{"compound": "Mg2BiAsO6", "space_group": "Cmcm", "method": "SevenNet-l3i5 (machine-learned potential)", "unit-cell volume [Å³]": 546.9, "number of atoms in the cell": 40}
{"compound": "CdInAsTe", "space_group": "Pmn21", "method": "r²SCAN", "unit-cell volume (Z = 2) [Å³]": 253.2}
{"compound": "W4ReMo3Sn4", "space_group": "Amm2", "method": "GGA-PBEsol", "unit-cell volume [Å³]": 438.4, "number of formula units Z": 2}
{"compound": "BaCa2LaCu", "space_group": "P4/mmm", "method": "optB88-vdW", "unit-cell volume (5 atoms) [Å³]": 186.8}
{"compound": "Zr4Co7Si6", "space_group": "Im-3m", "method": "r²SCAN", "unit-cell volume (Z = 2) [Å³]": 455.6}
{"compound": "LiMn(PO4)F", "space_group": "P-1", "method": "r2SCAN+U", "unit-cell volume (Z = 2) [Å³]": 172.2}
{"compound": "SrTaCu2As3", "space_group": "C2/m", "method": "r²SCAN", "unit-cell volume [Å³]": 633.1, "number of atoms in the cell": 28, "volume per atom [Å³]": 22.61}
{"compound": "Ni2CuAl", "space_group": "Pmmn", "method": "PET-OMat-S (machine-learned potential)", "unit-cell volume (Z = 2) [Å³]": 92.45, "volume per atom [Å³]": 11.56}
{"compound": "ZrNi2Cd3", "space_group": "P6/mmm", "method": "HSE", "unit-cell volume (Z = 1) [Å³]": 107.0}
{"compound": "TaMn2", "space_group": "P63/mmc", "method": "r²SCAN", "unit-cell volume [Å³]": 171.0, "number of formula units Z": 4, "volume per atom [Å³]": 14.25}
{"compound": "columbite titanium(IV) oxide", "method": "GFN1-xTB (tight binding)", "unit-cell volume [Å³]": 109.9, "number of formula units Z": 4}
{"compound": "PdZn", "space_group": "C2/m", "method": "r2SCAN+D3(BJ)", "unit-cell volume (Z = 4) [Å³]": 110.6}
{"compound": "AcMg3P3", "space_group": "R-3", "method": "r2SCAN+rVV10", "unit-cell volume (hexagonal axes) [Å³]": 1045, "number of atoms in the cell": 42}
{"compound": "Fe2Ni3Al", "space_group": "Cmcm", "method": "r²SCAN", "unit-cell volume [Å³]": 273.1, "number of formula units Z": 4}
{"compound": "Ca2MgZn3", "space_group": "R-3m", "method": "vdW-DF3-opt1", "unit-cell volume (hexagonal axes) [Å³]": 372.0, "number of formula units Z": 3}
{"compound": "IrCu2Al4", "space_group": "Cmmm", "method": "GGA-PBEsol", "unit-cell volume (Z = 2) [Å³]": 199.6, "volume per atom [Å³]": 14.26}
{"compound": "SrFeCrF7", "space_group": "C2/c", "method": "PBE+U", "unit-cell volume [Å³]": 529.2, "number of atoms in the cell": 40}
{"compound": "NaLiMnSe2", "space_group": "P3m1", "method": "r2SCAN+rVV10", "unit-cell volume (5 atoms) [Å³]": 106.6}
{"compound": "RuRh2NiAl4", "space_group": "P4mm", "method": "SevenNet-0 (machine-learned potential)", "unit-cell volume (Z = 1) [Å³]": 105.6}
{"compound": "CsKWO2F4", "space_group": "Cm", "method": "r²SCAN", "unit-cell volume [Å³]": 324.2, "number of atoms in the cell": 18}
{"compound": "Mo2V3Co", "space_group": "R-3m", "method": "GGA-PBEsol", "unit-cell volume (hexagonal axes, Z = 3) [Å³]": 238.1, "volume per atom [Å³]": 13.23}
{"compound": "YBaCuFeO5", "space_group": "P4mm", "method": "r²SCAN", "remark": "not the ground state", "unit-cell volume [Å³]": 115.8, "number of atoms in the cell": 9}
{"compound": "β-gadolinium dihydride", "method": "GGA-PBE", "unit-cell volume [Å³]": 148.8, "number of formula units Z": 4}
{"compound": "InP", "space_group": "Cmc21", "method": "r²SCAN", "unit-cell volume (Z = 4) [Å³]": 205.9}